* XA-type AlFeMn₂: MACE-MPA-0 (machine-learned potential) cell volume 190.6 Å³, number of atoms in the cell 16
* orthorhombic Ag₂S₃ (Immm, orthorhombic): r2SCAN+SOC cell volume 193.6 Å³, number of atoms in the cell 10
* orthorhombic SV₂Zr (Cmcm, orthorhombic): HSE06 cell volume 232.1 Å³, number of atoms in the cell 16
* Fe4Pd3Pt (P4/mmm): r2SCAN cell volume (8 atoms) 110.2 Å³
* CsLiS (P213): r2SCAN cell volume 323.9 Å³, number of atoms in the cell 12
* α-GeTe (R3m, rhombohedral): PBEsol cell volume (hexagonal axes, 6 atoms) 155.8 Å³
* Tl2PbICl3 (Cm): HSE06 cell volume 565.4 Å³, number of atoms in the cell 14
* monoclinic Al₂O₅W (P2₁/c, monoclinic): r2SCAN cell volume (32 atoms) 302.4 Å³, volume per atom 9.450 Å³
* Cd2Hg2ZnSe5 (Cm): r2SCAN cell volume (20 atoms) 555.1 Å³, volume per atom 27.76 Å³
* K4TlPu3Se8 (R-3m): r2SCAN+rVV10 cell volume (hexagonal axes) 1437 Å³, number of formula units Z 3
* tetragonal K₅Te₃ (I4/m, tetragonal): r2SCAN+rVV10 cell volume 1183 Å³, number of formula units Z 4
* SrGeBr6 (Fm-3m): r2SCAN cell volume 1338 Å³, number of atoms in the cell 32